With WC, we obtain for orthorhombic BaAuIn2Si (No. 42) a density of states within about 0.4 eV of the Fermi level of 0.364 states/eV per atom.